compound, symmetry, system, theory, remark, result
orthorhombic RbInBr4, Pnna, -, HSE06, -, net magnetic moment 0.00 μB per atom
trigonal Sr3Fe2GeO9, P-3m1, -, r²SCAN+U, -, unscreened plasma energy of free electrons 1.79 eV; least unscreened plasma energy over polarisations 1.71 eV; sunlight absorbed by an opaque piece 71 %; daylight through a 10 nm film 74 %; width of hyperbolic range 0.00 eV; mean interband ε2 from 800 to 2500 nm 8.3
amorphous Hf2Si2O5N2, -, "Ti on Hf's site, mean over sites", HSE06, this method missed its lab check in oxides; a learned potential made the glass, vertical level above valence band (charge +1 to 0) 1.89 eV; vertical level below conduction band (charge +1 to 0) 2.54 eV; vertical level above valence band (charge 0 to -1) 3.89 eV; vertical level below conduction band (charge 0 to -1) 0.49 eV; vertical level above valence band (charge -1 to 0) 1.69 eV; vertical level below conduction band (charge -1 to 0) 2.70 eV
orthorhombic Zn2SSe, Pmc2_1, -, B1WC, -, calculated band gap 2.74 eV
Ag2Au2SnPbO4, C2, -0.5% biaxial strain in the (001) plane, r²SCAN, -, lowest optical phonon at the zone centre (negative if imaginary) 25.29 cm⁻¹
cubic Nb3Sn, -, -, SCAN+rVV10, "doubtful: the average over energy may be far from the value at the Fermi level itself, and can even change the other way", density of states within about 0.2 eV of the Fermi level 1.406 states/eV per atom
monoclinic C11H16Ag4I4N4, P2/c, -, r²SCAN+rVV10 shifted to the HSE06 gap, -, refractive index at 589 nm (at 53° from c) 1.94; refractive index at 589 nm (along b) 1.96; refractive index at 589 nm (at 23° from a) 2.06
MnGeOSe, P4/nmm, -, r²SCAN+rVV10, -, volume 21.1 Å³ per atom
orthorhombic Au3Sb, Cmcm, -, r²SCAN, -, volume 19.8 Å³ per atom
monoclinic Mn2HfSe6, C2/m, evaluated at temperature T = 600 K, r²SCAN+rVV10, -, median speed (heat carriers along the best direction) 1.7 km/s; median lifetime (heat carriers along the best direction) 8.1 ps
Li2TaO3, Immm, -, r²SCAN, without LO-TO splitting, highest zone-center phonon frequency 616 cm⁻¹
tetragonal Ag2ZnAl, P4/mmm, -, r²SCAN, -, field gradient Vzz (Ag) 0.37 ×10²¹ V/m²; field gradient's asymmetry (Ag) 0.09; field gradient Vzz (Zn) -0.48 ×10²¹ V/m²; field gradient's asymmetry (Zn) 0.00; quadrupole coupling size (Zn) 1.43 MHz; highest NQR line (Zn) 0.428 MHz